a-Ta-N (35 at.% N, balance Ta) was studied in r²SCAN (remark: a learned potential made the glass; some cells are partly ordered; this method failed its lab check), where its total thermal conductivity κ at room temperature equals 3.64 W/m-K, its charge-carrier thermal conductivity at room temperature equals 3.13 W/m-K and its phonon thermal conductivity at room temperature equals 0.51 W/m-K.